DFT results

r2SCAN gives Ni₄MgCa₅ (space group C2/m) a principal EFG component V_zz at the Mg site of -2.22 ×10²¹ V/m², a η of the EFG at Mg of 0.93, a Mg quadrupolar coupling magnitude of 10.7 MHz and a highest pure quadrupole resonance frequency of magnesium of 2.86 MHz.